Calculated properties

r2SCAN+rVV10 run on cubic Cl8Cs6Mg (Fm-3m) finished: effective mass of electrons = 0.58 m₀